[r2SCAN with HSE06 band edges] KScO2 [R-3m], C on O's site (remark: further charges may be stable): number of unpaired electrons in the +4 charge state = 0.00, number of unpaired electrons in the 0 charge state = 2, number of unpaired electrons in the -1 charge state = 1, number of unpaired electrons in the -2 charge state = 0.00
[r2SCAN+rVV10] Cs2InCmI6 [Fm-3m]: absolute local spin moment on curium including SOC = 6.64 μ_B, total spin moment M_spin with spin–orbit coupling (SOC) = 6.84 μB per formula unit
[r2SCAN with HSE06 band edges] hexagonal Li2O2 [P63/mmc], C incorporated on the O sublattice (C_O), host decomposition products as atomic reservoirs (remark: further charges may be stable): charge-state +1 formation energy (EF at the VB maximum) = 5.66 eV, charge-state 0 formation energy (EF at the VB maximum) = 6.79 eV, charge-state -2 formation energy (EF at the VB maximum) = 9.09 eV
[r2SCAN] (1 0 0) SrPdSi3 surface [I4mm], 8.5 Å thick layer: surface energy = 0.87 J m-2
[r2SCAN] ScTi2N3 [Immm]: worst-axis resistivity scaling figure of merit ρ0 × λ = 11.3 ×10⁻¹⁶ Ω m²
[PBEsol] BeMgGe2As4 [I-42m] (remark: without LO-TO splitting): maximum zone-center phonon frequency (no LO-TO splitting) = 517 cm-1
[HISS] C6H6S6 [P21/c], external pressure of 3 GPa: calculated band gap = 3.81 eV
[r2SCAN] NaRh2(P2O7)2 [P-1]: Rh 4d contribution to N(EF) in states per eV per Rh atom = 1.70, P 3p contribution to N(EF) in states per eV per P atom = 0.019, O 2p contribution to N(EF) in states per eV per O atom = 0.16
[r2SCAN+rVV10 with HSE06 band edges] GeAsS [Pnna], P incorporated on the S sublattice (P_S): photoluminescence linewidth at room temperature for recombination of a conduction-band electron with the defect in charge state 0 = 0.25 eV
[r2SCAN] FeCoNi2 [P4/mmm], +1% biaxial strain parallel to (001): min. optical phonon freq. at Γ (imag. as negative) = 198.1 cm-1
[r2SCAN+rVV10] Sr8PtGa2 [C2/m]: saturation magnetisation μ_0M_s = 0.022 T, spin polarisation P(EF) = 16 %
[r2SCAN] CrCo2Os [Cmcm]: Re(ε) at 633 nm = 4.7, optical dielectric constant (imaginary part, 633 nm) = 55
[r2SCAN+rVV10] KIrCl6 [C2/c]: energy above hull (E_hull) = 23 meV per atom, E_coh = 3.09 eV atom⁻¹, calculated density = 3.57 g/cm^3, formation energy per atom including spin-orbit coupling = -1.062 eV atom⁻¹
[r2SCAN] La2Co2AlSi [P4mm]: a-axis length = 4.075 angstrom, cell length c = 7.476 angstrom, calculated density = 6.027 g/cm^3, ⟨dNN⟩ = 2.568 angstrom
[r2SCAN+D3(BJ)] ReMoS3Te [P3m1], external pressure of 1.5 GPa: a-axis length = 3.184 angstrom, cell length c = 12.71 angstrom, calculated density = 7.526 g/cm^3, ⟨dNN⟩ = 2.445 angstrom, shortest Re nearest-neighbour distance = 2.343 angstrom, longest Re bond length in the first coordination shell = 2.343 angstrom
[r2SCAN with HSE06 band edges] double perovskite Ba2CaTeO6, F incorporated on the O sublattice (F_O), under the most favorable growth conditions for the defect: charge-state +1 formation energy (EF at the VB maximum) = -1.66 eV, charge-state 0 formation energy (EF at the VB maximum) = 2.19 eV, charge-state -1 formation energy (EF at the VB maximum) = 5.78 eV
[r2SCAN+U] Fr2TlCoF6 [Immm]: energy above hull (E_hull) = 17 meV per atom, calculated density = 6.91 g/cm^3, formation energy per atom including spin-orbit coupling = -2.484 eV atom⁻¹
[r2SCAN] MnSiN2 [Pna21]: Mn-projected mean phonon frequency = 196 cm-1, Si-projected mean phonon frequency = 518 cm-1, N-projected mean phonon frequency = 616 cm-1
[r2SCAN] Ti5Si2O [C2/m]: formation energy per atom = -1.21 eV atom⁻¹
[PBEsol] ordered Zr0.75Ti0.25S2 [Cmmm]: formation energy per atom = -1.41 eV atom⁻¹
[r2SCAN] MgGa2GeO6 [R3], fixed MgGa2SnO6 cell: CBM effective mass = 0.26 mₑ
[PBEsol] YNb3C3 [Cm]: calculated density = 7.06 g/cm^3, density of states at the Fermi energy = 0.31 per eV per atom
[r2SCAN + SOC] Bi2Mo3O12 [P21/c], holes: Seebeck coefficient (1e+18 cm⁻³ doping, 300 K) = 613 μV K⁻¹, Seebeck coefficient (1e+19 cm⁻³ doping, 300 K) = 415 μV K⁻¹, Seebeck coefficient (1e+20 cm⁻³ doping, 300 K) = 222 μV K⁻¹, Seebeck coefficient (1e+21 cm⁻³ doping, 300 K) = 70 μV K⁻¹
[r2SCAN] ScMg2Ge [P4/mmm]: nearest-neighbour Mg–Mg distance = 2.95 angstrom, Sc–Ge nearest-neighbor distance = 2.95 angstrom
[HSE06] V6MoFe [P4/mmm], neutral V vacancy (site 1 of 3), 32-atom cell: DOS within ~0.4 eV of EF = 0.714 states/eV per atom
[r2SCAN+rVV10] (1 0 0) Zn3BeTe4 surface [P-43m], outermost layer half a plane of Zn, subsurface 2 Te: E_CBM − ESS (lowest unoccupied surface state) = 0.30 eV, direction-averaged surface stress (tensile positive) = -0.2 N/m
[r2SCAN] Rh2Cu3Al3 [P-62m]: electrical resistivity at 300 K = 12.9 micro-ohm cm
[r2SCAN with HSE06 band edges] double perovskite Ba2MgWO6, La incorporated on the Ba sublattice (La_Ba) (remark: further charges may be stable): zero-phonon transition energy for hole capture by the q = 0 defect = 3.62 eV, structural relaxation energy after a defect of charge 0 captures a hole = 0.93 eV, mean phonon energy ħω for hole capture at q = 0 = 75 meV, lower bound on the Huang–Rhys factor S for hole capture in charge state 0 = 12.4, classical barrier for nonradiative hole capture in charge state 0 = 1.96 eV, emission maximum assuming radiative hole capture by a center of charge 0 = 2.69 eV
[r2SCAN+rVV10] La8Bi3AsTe4 [R-3m]: imaginary part of the interband dielectric function at 3 eV = 9.1, imaginary part of the interband dielectric function at 5 eV = 9.7
[r2SCAN+U] CaMnP2O7 [P-1], 600 K: median MFP of heat-carrying phonons = 2.7 nm, median phonon group velocity (heat-carrying modes) = 2.8 km s⁻¹, median τ of heat-carrying phonons = 0.91 ps
[r2SCAN] Rb3(B12H12)I [R-3m]: mean energy of the filled iodine 5p states measured from the valence band edge = -0.24 eV
[r2SCAN] Pb2Cu(BO3)2 [P21/c]: magnitude of the spin contribution to the copper magnetic moment in the presence of SOC = 0.67 μ_B, total spin moment M_spin with spin–orbit coupling (SOC) = 1.00 μB per formula unit